* amorphous Si22Al15.9O51N11.2: r²SCAN+rVV10 (remark: a learned potential made the glass; this method failed its lab check; its conductivities tend to be low) κAF at 600 K 1.36 W/m-K
* amorphous Hf-Si-Zr-Al-O (cation ratio Hf:Si:Zr:Al = 48:25:17:10): r²SCAN+rVV10 (remark: a learned potential made the glass; this method failed its lab check; its conductivities tend to be low) κAF at 100 K 0.358 W/m-K, κAF at 150 K 0.493 W/m-K, κAF at 200 K 0.594 W/m-K, κAF at 250 K 0.669 W/m-K, κAF at 400 K 0.795 W/m-K, κAF at 500 K 0.837 W/m-K